Simulation summary

Ge(SeO₃)₂ (space group P2₁/c) by r2SCAN meta-GGA → peak center of the strongest Raman line 552 cm⁻¹, area % of the strongest Raman peak 40, scattering efficiency per unit path length and solid angle of the strongest Raman peak 320 ×10⁻⁹ per cm per sr, total Raman efficiency S_tot 820 ×10⁻⁹ per cm per sr, average electronic dielectric constant 3.33
dicopper oxide (Cu₂O) (space group Cmcm) by r2SCAN meta-GGA → peak center of the strongest Raman line 96 cm⁻¹, area % of the strongest Raman peak 75, scattering efficiency per unit path length and solid angle of the strongest Raman peak 1800 ×10⁻⁹ per cm per sr, total Raman efficiency S_tot 2400 ×10⁻⁹ per cm per sr, average electronic dielectric constant 7.76; vs measured: Cu2O (phase not stated): electronic permittivity = 6.46 (at 5 K or lower)